First-principles data

Within r²SCAN+rVV10, Rb3IF2 [P-3m1] is found to have a total magnetic moment of 0.00 μB/formula unit.
Within r²SCAN+rVV10, HgCd2Br6 [C2/m, No. 12] is found to have a magnetic moment of 0.00 μB/formula unit.
Sc2Mn5 [P1, No. 1] was studied in r²SCAN, where its net magnetisation per formula unit equals 0.00 μB.
Within r²SCAN, MgNiRhIn [F-43m, No. 216] is found to have a net moment per formula unit of 0.00 μB.
Within r²SCAN, ThGeS [I4/mmm, No. 139] is found to have a net moment per formula unit of 0.00 μB.
Within r²SCAN, Li4Ba3Sn8 [C2/m, No. 12] is found to have a total spin moment of 0.00 μB per formula unit.
AgIn6Se7 [R-3, No. 148] was studied in GGA-PBEsol, where its net magnetic moment equals 0.00 μB per formula unit.
H4FeO2Br2 [C2/m, No. 12] was studied in HLE16 (remark: other calculations of this phase find no net moment), where its total magnetic moment equals 4.00 μB per formula unit.
Cu3VO4 [I-42m] was studied in r²SCAN, where its magnetic moment equals 0.00 μB per formula unit.
Within r²SCAN, Heusler Mn2VGa [Fm-3m, No. 225] is found to have a magnetic moment of 4.4 μB per formula unit.
Within r²SCAN+rVV10, CsSb2Br7 [Fmm2, No. 42] is found to have a total magnetic moment of 0.00 μB per formula unit.
PdPuO4 [P2_1/c, No. 14] was studied in r²SCAN+U, where its net magnetic moment equals 0.00 μB per formula unit.
Sr2Ru3O8 [C2/m, No. 12] was studied in r²SCAN, where its total spin moment equals 0.00 μB per formula unit.
Within r²SCAN+rVV10, MgGeP2 [Pna21] is found to have a total spin moment per formula unit of 0.00 μB.
Within PBEsol+SOC, manganese sesquioxide [R-3, No. 148] (remark: other calculations of this phase find no net moment) is found to have a total magnetization of 7.93 μB per formula unit.
Within vdW-DF3-opt2, inverse spinel cobalt gallate [Imma, No. 74] (remark: in its own antiferromagnetic order) is found to have a net magnetisation per formula unit of 0.00 μB.
Within GGA-PBEsol, L10 MnPd [P4/mmm, No. 123] is found to have a total magnetic moment per formula unit of 0.00 μB.
zinc blende cadmium telluride [F-43m, No. 216] was studied in HSE, where its total spin moment equals 0.00 μB/formula unit.
Within r²SCAN, Mn3Ga2Al2 [C2/m] is found to have a total magnetic moment of 0.00 μB/formula unit.
Within r²SCAN+rVV10, n = 2 Ruddlesden–Popper Sr3Ti2O7 is found to have a total magnetic moment per formula unit of 0.00 μB.
Within r²SCAN+rVV10, BiSc4Te3 [R3m, No. 160] is found to have a magnetic moment of 0.00 μB per formula unit.
Li6MgHf4Ir4Sn5 [I-4, No. 82] was studied in r²SCAN, where its magnetic moment per formula unit equals 0.00 μB.
Within r²SCAN, Mg2Rh2BeZn [P4/mmm, No. 123] is found to have a total spin moment of 0.00 μB/formula unit.
Li7N2F [P-3m1] was studied in r²SCAN, where its magnetic moment equals 0.00 μB per formula unit.